Computed values

Rb2CrCl4 (space group Cmce) | r2SCAN+U+rVV10 | energy above hull: 0.0 meV/atom | density: 3.02 g/cm³ [measured: Rb2CrCl4 (phase not stated): density 2.91 g/cm³]
SrLuCuTeSe2 (space group Cmcm) | r2SCAN+rVV10 | energy above hull: 45 meV/atom | cohesive energy: 4.70 eV/atom | density: 6.58 g/cm³ | formation energy with spin-orbit coupling: -1.597 eV/atom
Mg30ZnNiO32 (space group P4/mmm) | r2SCAN+U | energy above hull: 4 meV/atom | density: 3.81 g/cm³
As4Se2S3 (space group C2/c) | r2SCAN+rVV10 | energy above hull: 93 meV/atom | cohesive energy: 3.05 eV/atom | density: 3.99 g/cm³
KNp(SO4)2 (space group P-1) | DFT (r2SCAN) | energy above hull: 0.0 meV/atom | cohesive energy: 5.02 eV/atom | density: 4.88 g/cm³ | formation energy with spin-orbit coupling: -2.173 eV/atom
Li3Pb2NpS6 (space group C2/m) | DFT (r2SCAN) | energy above hull: 50 meV/atom | cohesive energy: 3.92 eV/atom | density: 5.34 g/cm³ | formation energy with spin-orbit coupling: -1.180 eV/atom
Tl3PaGe2Te6 (space group C2/m) | r2SCAN+rVV10 | energy above hull: 12 meV/atom | cohesive energy: 3.54 eV/atom | density: 7.45 g/cm³ | formation energy with spin-orbit coupling: -0.423 eV/atom
CsBSe3 (space group Cc) | r2SCAN+rVV10 | energy above hull: 6 meV/atom | cohesive energy: 3.74 eV/atom | density: 4.44 g/cm³
Li3AgPu2Se6 (space group C2/m) | DFT (r2SCAN) | energy above hull: 26 meV/atom | cohesive energy: 3.79 eV/atom | density: 6.61 g/cm³ | formation energy with spin-orbit coupling: -1.365 eV/atom
C7H6CuMo2N4O7 (space group P-1) | r2SCAN+rVV10 | energy above hull: 199 meV/atom | cohesive energy: 5.23 eV/atom | density: 3.13 g/cm³
KFeBP2O8(OH) (space group P2_1/c) | r2SCAN+U | energy above hull: 0.0 meV/atom | density: 2.86 g/cm³ [measured: KFeBP2O8(OH) (triclinic, P-1): density 3.031 g/cm³ (single crystal, calculated from X-ray cell)]
Cs4US5 (space group I4) | r2SCAN+rVV10 | energy above hull: 53 meV/atom | cohesive energy: 3.91 eV/atom | density: 4.32 g/cm³ | formation energy with spin-orbit coupling: -1.480 eV/atom
Fr5CuSb2 (space group R-3m) | r2SCAN+rVV10 | energy above hull: 0.0 meV/atom | density: 6.49 g/cm³ | formation energy with spin-orbit coupling: -0.453 eV/atom
Pd2VO6 (space group P4_2/mnm) | DFT (r2SCAN) | energy above hull: 48 meV/atom | cohesive energy: 4.53 eV/atom | density: 6.42 g/cm³
RhAsTe (space group Pca2_1) | DFT (r2SCAN) | energy above hull: 8 meV/atom | cohesive energy: 4.08 eV/atom | density: 8.47 g/cm³ | formation energy with spin-orbit coupling: -0.548 eV/atom [measured: RhAsTe (pyrite-type derivative): density 8.66 g/cm³ (298 K, X-ray density)]
Ag3TaO4 (space group C2/c) | DFT (r2SCAN) | energy above hull: 88 meV/atom | cohesive energy: 4.85 eV/atom | density: 7.63 g/cm³ | formation energy with spin-orbit coupling: -1.359 eV/atom